First-principles data

BaY2O4 in Pnma, O vacancy, site 4c at 0.07 0.25 0.57; r2SCAN with HSE06 band edges (remark: further charges may be stable); zero phonon line (hole capture at charge +1): 3.07 eV; mean phonon energy (hole capture at charge +1): 46 meV; emission peak if radiative (hole capture at charge +1): 2.09 eV
CuInP2Se6 in P-31c, No. 163; HSE06; theoretical least direct gap: 1.27 eV; theoretical band gap with spin-orbit coupling: 1.25 eV
Ba2SeICl in P3m1, No. 156; r2SCAN+rVV10; theoretical band gap: 3.44 eV
TaN in I41md, +2.4% biaxial strain in the (001) plane, other dimensions held; SevenNet-l3i5 (machine-learned potential); energy relative to the unstrained cell: 31.51 meV/atom; mean in-plane stress, positive in tension: 18.45 GPa